Simulation summary

[DFT-r2SCAN] half-Heusler FeTiTe: heat of formation = -0.41 eV per atom
[DFT (LDA)] trigonal HgCuSe2 in P3m1 (remark: doubtful: it includes the strain energy of another functional's geometry): heat of formation = -0.06 eV per atom
[DFT (LDA)] hexagonal Hf2PbN in P63/mmc: heat of formation = -1.17 eV per atom
[DFT (LDA)] Li4AgCl5 in R3m: heat of formation = -1.68 eV per atom
[r2SCAN+D3(BJ)-ATM] rhombohedral Cu2ScInO4 in R-3m: heat of formation = -1.97 eV per atom
[r2SCAN+rVV10] Cd11Zn4TaTe16 in Cm: heat of formation = -0.41 eV per atom
[DFT-r2SCAN] tetragonal Y2Ag7O2Br7Cl2 in P4/nmm: heat of formation = -1.33 eV per atom
[r2SCAN+rVV10] monoclinic HfTi2Te4 in C2/m: heat of formation = -0.87 eV per atom
[mBEEF] tetragonal Mo2Ni in I4/mcm (remark: doubtful: it includes the strain energy of another functional's geometry): heat of formation = 0.10 eV per atom
[DFT-r2SCAN] trigonal Cu5RhPt2 in P3m1: heat of formation = -0.01 eV per atom
[DFT-r2SCAN] orthorhombic Ba2DyCu3O7: heat of formation = -2.07 eV per atom
[DFT-r2SCAN] HfCoRuIn in F-43m: heat of formation = -0.37 eV per atom